DFT results

Compound	Symmetry	Functional	Result
Al8 Co1 Hf2	#123	DFT-r2SCAN	volume of the unit cell 177.2 Å³; number of atoms in the cell 11
Al1 As1 Ga4 N4	#160	DFT-HSE06	volume of the unit cell (hexagonal axes, 30 atoms) 392.2 Å³
TiCr2H6	I4/mmm	DFT-r2SCAN	volume of the unit cell 125.1 Å³; number of atoms in the cell 18
Ca1 F8 Pb1 Zn2	#82	DFT-r2SCAN	volume of the unit cell 331.0 Å³; number of formula units Z 2
Bi1 Cd1 P1 Si1	#24	DFT-r2SCAN	volume of the unit cell 427.0 Å³; number of atoms in the cell 16
Cd1 Cl6 Ge1	#148	DFT-r2SCAN	volume of the unit cell (hexagonal axes) 557.9 Å³; number of formula units Z 3
chromium diarsenide (CrAs2)	#36	DFT-r2SCAN	volume of the unit cell 183.7 Å³; number of formula units Z 4
Ir1 La1 Si1	#194	DFT-r2SCAN	volume of the unit cell 131.3 Å³; number of atoms in the cell 6; volume per atom 21.88 Å³
Be5 Mn1 P4	#82	r2SCAN+rVV10	volume of the unit cell (Z = 2) 274.6 Å³; volume per atom 13.73 Å³
hcp cobalt metal	-	PW91	volume of the unit cell 21.56 Å³; number of atoms in the cell 2
H1 Nb1 S2	#194	rev-vdW-DF2	volume of the unit cell 120.7 Å³; number of atoms in the cell 8
Br1 Li10 N3	#187	DFT-PBEsol	volume of the unit cell 179.0 Å³; number of formula units Z 1
Hf3 In1 N2	#194	r2SCAN+rVV10	volume of the unit cell (Z = 2) 178.1 Å³
Pd6 Sb1 Ta1	#123	TM	volume of the unit cell (Z = 1) 124.2 Å³
ordered Sn0.5Ge0.5	#186	rev-vdW-DF2	volume of the unit cell 120.9 Å³; number of atoms in the cell 4
Ca1 Pd2 Sm2	#12	DFT-r2SCAN	volume of the unit cell 533.0 Å³; number of atoms in the cell 20; volume per atom 26.65 Å³
Bi1 Gd4 N4 Sb1	#123	DFT-PBEsol	volume of the unit cell 205.2 Å³; number of formula units Z 1; volume per atom 20.52 Å³
Ca5 Sn1 Tl4	#123	DFT-HSE06	volume of the unit cell 293.3 Å³; number of formula units Z 1
Ta1 Ti5	#189	DFT-PBEsol	volume of the unit cell (6 atoms) 101.6 Å³
Co1 Fe2 Ni5	#65	PET-OMat-S (machine-learned potential)	volume of the unit cell (16 atoms) 175.9 Å³
Au4 Ba3 In2	#12	PET-MAD-S 1.6 (machine-learned potential)	volume of the unit cell 525.5 Å³; number of atoms in the cell 18
Pd3 Si4 Y2 Zn1	#115	DFT-r2SCAN	volume of the unit cell 170.6 Å³; number of formula units Z 1
Cl6 Cs1 Ta1 Tl1	#156	PET-OMat-S (machine-learned potential)	volume of the unit cell (Z = 1) 293.2 Å³; volume per atom 32.58 Å³
Ge1 O6 Ti2	#5	PET-MAD-S 1.6 (machine-learned potential)	volume of the unit cell 300.3 Å³; number of formula units Z 2; volume per atom 16.68 Å³